First-principles data

- ordered Hf0.2Zr0.8C [R-3m]: r²SCAN line resistivity at 8 nm linewidth and 300 K (square cross-section, r2SCAN) 58.3 micro-ohm cm
- lutetium tetraboride [P4/mbm]: r²SCAN line resistivity at 8 nm linewidth and 300 K (square cross-section, r2SCAN) 32.9 micro-ohm cm